With r2SCAN+rVV10, we obtain for CsRbSe in P4/nmm a unit-cell volume (6 atoms) of 247.4 Å³.

Calculations on beta-Zr with PBE yield a volume of the conventional unit cell of 45.68 Å³, a number of atoms in the cell of 2 and a volume per atom of 22.84 Å³.

With PET-OMat-S (machine-learned potential), we obtain for tetragonal BaTiO$_{3}$ in P4mm a unit cell volume of 67.60 Å³ and a number of formula units Z of 1.

With r²SCAN, we obtain for La$_{5}$Rh$_{4}$ in Pnma a unit cell volume (Z = 4) of 895.3 Å³.

Calculations on antifluorite Li$_{2}$S with MACE-MPA-0 (machine-learned potential) yield a unit-cell volume (Z = 4) of 188.2 Å³.

With r²SCAN, we obtain for La$_{4}$NiIn$_{12}$ in Im-3m a unit-cell volume (Z = 2) of 871.8 Å³ and a volume per atom of 25.64 Å³.

Calculations on AcMnO$_{3}$ in Imma with r²SCAN yield a unit cell volume (20 atoms) of 249.8 Å³.

With r2SCAN+rVV10, we obtain for Ba$_{2}$CdBiAs in Cmc2$_{1}$ a unit cell volume (Z = 4) of 713.0 Å³ and a volume per atom of 35.65 Å³.

Calculations on Ta in Im-3m with MS0 yield a conventional cell volume (2 atoms) of 35.07 Å³.

With r2SCAN+rVV10, we obtain for CsPbI3 in P63/mmc a unit-cell volume (Z = 2) of 469.6 Å³ and a volume per atom of 46.96 Å³.

With r2SCAN+U, we obtain for Bi$_{4}$CoFe$_{3}$O$_{12}$ in P1 a conventional cell volume (20 atoms) of 249.0 Å³ and a volume per atom of 12.45 Å³.

With r²SCAN, we obtain for K$_{2}$In$_{3}$Sn$_{2}$B$_{4}$N$_{4}$ in P-6m2 a volume of the conventional unit cell (Z = 1) of 329.7 Å³.

Calculations on Hf$_{3}$Co$_{2}$Cu in P4/mmm with optB86b-vdW yield a conventional cell volume of 93.98 Å³ and a number of atoms in the cell of 6.

Calculations on TiSi in Cmmm with LDA yield a unit cell volume of 55.25 Å³ and a number of formula units Z of 2.

With PBEsol, we obtain for Sn$_{2}$Ge$_{3}$Se$_{2}$Te$_{3}$ in R-3m a conventional cell volume (hexagonal axes, 30 atoms) of 777.2 Å³ and a volume per atom of 25.91 Å³.

Calculations on WNi in R-3m with EAM (force field) yield a cell volume V (hexagonal axes, Z = 3) of 86.33 Å³ and a volume per atom of 14.39 Å³.